Computed values

Crystal; Space group; Method; Result
skutterudite PrRu4P12; -; revPBE; unit cell volume (Z = 2) 538.2 Å³
Mo2B; P-31m; HISS; "unit cell volume 114.4 Å³; number of formula units Z 3"
fcc Pt; -; GFN1-xTB (tight binding); cell volume (4 atoms) 69.09 Å³
PdGa; P213; vdW-DF-cx; conventional cell volume (Z = 4) 117.3 Å³
Pt2ZrAl; Pnma; DFT (r2SCAN); cell volume V (16 atoms) 268.6 Å³
LuZrGe4; Pm, monoclinic; DFT (r2SCAN); "unit-cell volume 114.4 Å³; number of formula units Z 1; volume per atom 19.07 Å³"
Sr2MgRhO5; Cmc21, orthorhombic; DFT (r2SCAN); "cell volume V (36 atoms) 459.7 Å³; volume per atom 12.77 Å³"
Sr2Pt3Ag4; Fmmm, orthorhombic; DFT (PBEsol); "unit cell volume 708.5 Å³; number of formula units Z 4"